First-principles data

Crystal  Space group  System  Functional  Result
CsPO2S  P-1  at 300 K  r2SCAN+rVV10  cubic anharmonicity of the forces at classical thermal amplitudes as a percentage of the harmonic term 15
Ba2Fe3O8  P-1  600 K  r2SCAN+U  cubic anharmonicity of the forces at classical thermal amplitudes as a percentage of the harmonic term 24; 100 × τ_4ph⁻¹/τ_total⁻¹ for heat-carrying modes 14; percentage contribution of tunneling to thermal conductivity 27